Calculated properties

When Ruddlesden-Popper Sr2TiO4 (space group I4/mmm) is calculated with hybrid DFT (HSE06), the net magnetic moment is 0.00 μB per formula unit.
We ran DFT (r2SCAN) on orthorhombic Cu2Li2O3 (space group Ama2) (remark: the magnetic order is undecided) and found that its net magnetic moment is 0.58 μB per formula unit.
We ran optB88-vdW on trigonal Co8MoWTa2 (space group P3m1) (remark: another spin order may be lower) and found that its net magnetic moment is 3.17 μB per formula unit.
When tetragonal In3Co2Ni (space group P4/mmm) is calculated with AM05 (remark: another spin order may be lower), the net magnetic moment is 0.87 μB per formula unit.
When monoclinic WGdO3N (space group Cc) is calculated with r2SCAN+rVV10, the net magnetic moment is 0.00 μB per formula unit.
When rhombohedral FeMgF6 (space group R-3) is calculated with PBEsol+SOC (remark: another spin order may be lower), the net magnetic moment is 3.98 μB per formula unit.
We ran DFT (r2SCAN) on Ba4La2Fe6O13 (space group Fmmm) and found that its net magnetic moment is 0.00 μB per formula unit.
When rhombohedral CuAg3F6 (space group R-3) is calculated with r2SCAN+rVV10, the net magnetic moment is 0.00 μB per formula unit.